Simulation summary

| Crystal | Symmetry | Method | Result |
|---|---|---|---|
| CuAlI4 (copper aluminum iodide) | No. 82 | PET-OMat-S+D3(BJ) (machine-learned potential) | volume of the unit cell (Z = 2) 414.9 Å³ |
| Mo2OsB2 (molybdenum osmium boride) | No. 127 | r²SCAN | volume of the unit cell (10 atoms) 111.0 Å³ |
| intermetallic BaSrZn2 | No. 123 | GGA-PBEsol | volume of the unit cell 119.6 Å³; number of formula units Z 1 |
| magnesium gallium selenide | No. 111 | HSE | volume of the unit cell 178.2 Å³; number of atoms in the cell 7 |
| HgGa2Te2Se2 | No. 1 | r²SCAN | volume of the unit cell 206.6 Å³; number of atoms in the cell 7 |
| CoNiAlSi2 (cobalt nickel aluminum silicide) | No. 8 | GGA-PBEsol | volume of the unit cell 122.6 Å³; number of atoms in the cell 10 |
| intermetallic Mo3Ru3Ga2 | No. 160 | GGA-PBEsol | volume of the unit cell (hexagonal axes) 341.1 Å³; number of atoms in the cell 24 |
| intermetallic Co3RuGa4 | No. 139 | GGA-PBEsol | volume of the unit cell 191.7 Å³; number of atoms in the cell 16; volume per atom 11.98 Å³ |
| Mg4ZnSeTe4 | No. 160 | SevenNet-l3i5 (machine-learned potential) | volume of the unit cell (hexagonal axes) 958.2 Å³; number of formula units Z 3 |
| intermetallic Nb8W2Mo | No. 12 | r²SCAN | volume of the unit cell 381.0 Å³; number of atoms in the cell 22; volume per atom 17.32 Å³ |
| LiCuMgSnSe4 | No. 82 | r2SCAN+rVV10 | volume of the unit cell (16 atoms) 389.9 Å³ |
| intermetallic Zr8Co2NiPt | No. 89 | HSE03 | volume of the unit cell (Z = 1) 224.7 Å³ |